Simulation summary

crystal  symmetry  case  functional  remark  result  experimental value
ScN  P6₃/mmc, No. 194  -  DFT (r2SCAN)  -  net moment 0.0 μB/atom  -
Ga₂Cu₃Y  Cmmm, No. 65  -  DFT (r2SCAN)  -  energy of formation -0.4 eV/atom  -
TiVSe2  P-3m1  -  DFT (r2SCAN)  -  net moment 0.0 μB/atom  -
Tl₂Te₃  Cc, No. 9  -  DFT (r2SCAN)  -  density 7.19 g/cm³; energy above competing phases 32 meV/atom; cohesive energy 2.40 eV/atom  density 7.988 g/cm³ (monoclinic, X-ray density, X-ray diffraction)
Cr₄KO₈  I4/m, No. 87  -  DFT (r2SCAN)  -  largest atomic moment 1.94 μB; magnetisation 0.75 T; size of the spin polarisation at Fermi level 100 %; lead of parallel spins over the best other order 10 meV per magnetic atom  saturation moment per atom 0.68 μB
Mg4FeO5  Cm  -  r²SCAN+U  -  density 4.07 g/cm³; energy above competing phases 33 meV/atom  -
HfSiC₂  P3m1, No. 156  P3m1 configuration, 12% heteroatomic pairs  DFT (PBEsol)  doubtful: it includes the strain energy of another functional's geometry  energy relative to the P3m1 order with 25% unlike pairs -31.27 meV/atom  -
Bi₂Ge₂Po₂Te₃  P3m1, No. 156  -  r²SCAN+D4  -  density 7.81 g/cm³; energy above competing phases 63 meV/atom  -